{"compound": "hexagonal Nb2AlC(0001) grown on cubic ZrRu(111)", "method": "r²SCAN+rVV10", "work of separation W_sep [J/m^2]": 4.67, "shortest film–substrate distance [Å]": 2.40, "contact potential [eV]": 0.768}
{"compound": "CuInS2 (copper indium sulfide)", "space_group": "Pna2_1, No. 33", "method": "HSE06+SOC", "thermoelectric power of the undoped crystal parallel to the a axis at 900 K [μV/K]": -498, "Sb (undoped, 900 K) [μV/K]": -495, "intrinsic c-axis thermopower at 900 K [μV/K]": -527}
{"compound": "NiO8P2Te", "space_group": "P2_1/m, No. 11", "method": "r²SCAN+U", "magnitude of ms(Ni) with SOC [Bohr magnetons]": 1.71}
{"compound": "Ag6CaIn6", "space_group": "Immm, No. 71", "method": "r2SCAN meta-GGA", "mean atomic volume [Å3/atom]": 21.1}
{"compound": "Al3AuRu2", "space_group": "Cmmm, No. 65", "method": "DFT (PBEsol)", "longitudinal sound speed in the polycrystalline material [km/s]": 5.963, "transverse acoustic velocity vT in polycrystalline form [km/s]": 3.358, "θD from the mean sound velocity [K]": 463.7}
{"compound": "CuPtSr2", "space_group": "R3m, No. 160", "method": "r²SCAN+rVV10", "calculated electronic band gap [eV]": 0.00}
{"compound": "CrIrO6Y", "space_group": "P-31c, No. 163", "system": "at 300 K", "method": "r²SCAN+U", "ω at 50% κph accumulation (100 nm grains) [cm⁻¹]": 80, "ω at 90% κph accumulation (100 nm grains) [cm⁻¹]": 195}
{"compound": "beta-N2SZr2", "system": "at 600 K", "method": "r2SCAN meta-GGA", "median MFP of heat-carrying phonons [nm]": 16, "median vg of heat-carrying phonons [km/s]": 3.5, "median τ of heat-carrying phonons [ps]": 4.3}
{"compound": "FeRuScSi2", "space_group": "I-4m2, No. 119", "method": "r2SCAN meta-GGA", "D(EF) [per eV per atom]": 0.53}
{"compound": "BaCs2PaSe4", "space_group": "P2/m, No. 10", "method": "r²SCAN+rVV10 shifted to the HSE06 gap", "calculated onset–gap separation (E_onset − E_gap) [eV]": 0.26, "optical absorption edge at 10 μm⁻¹ (direct transitions only) [eV]": 4.24, "direct absorption coefficient at 589 nm [per μm]": 0.00, "photovoltaic efficiency limit of a 0.5 μm film from direct optical transitions [%]": 8.2}
{"compound": "As5K6Sn3", "space_group": "Pmmn, No. 59", "method": "r²SCAN+rVV10", "ΔHf [eV/atom]": -0.57}
{"compound": "AuMg5Pd4", "space_group": "P4/mmm, No. 123", "method": "r2SCAN meta-GGA", "free-carrier plasma frequency [eV]": 6.50, "Fermi velocity vF (rms) [×10⁵ m/s]": 8.49, "figure of merit ρ0λ [×10⁻¹⁶ Ω m²]": 10.7, "lowest free-carrier plasma energy [eV]": 6.48, "largest principal value of ωp [eV]": 6.52, "figure of merit ρλ along the optimal transport axis [×10⁻¹⁶ Ω m²]": 9.94}
{"compound": "GaNbPd6", "space_group": "P4/mmm, No. 123", "method": "r2SCAN meta-GGA", "elastic modulus c11 [GPa]": 277, "elastic modulus c12 [GPa]": 154, "elastic modulus c13 [GPa]": 152, "elastic modulus c33 [GPa]": 263, "elastic modulus c44 [GPa]": 97.6, "elastic modulus c66 [GPa]": 106}
{"compound": "Mg3ZnO4", "space_group": "Pmm2", "method": "r2SCAN meta-GGA", "mean κ_lat (T = 300 K) [W/mK]": 28.06, "directionally averaged lattice thermal conductivity at 300 K without isotope scattering [W/mK]": 29.01}
{"compound": "Fe8O9", "space_group": "P-1", "method": "r²SCAN+U", "electron effective mass mn* (density of states) [m_e]": 23, "Nc at 300 K [per cm³]": 2.8e+21, "energy distance to the next-lowest conduction band with the same spin orientation [eV]": 0.00, "hole mass [m_e]": 24, "mdh* [m_e]": 12, "NV (300 K) [per cm³]": 1e+21}
{"compound": "Pb5S5SnTe", "space_group": "P3m1, No. 156", "method": "DFT (PBEsol)", "a-axis length [Å]": 4.110, "unit-cell edge length c [Å]": 22.27, "crystal density [g/cm^3]": 7.353, "nearest-neighbor distance averaged over all atoms [Å]": 2.906}